Simulation summary

Q: What does DFT (PBE) give for AlCu in #166?
A: The cell volume V (hexagonal axes) is 83.36 Å³ and the number of formula units Z is 3.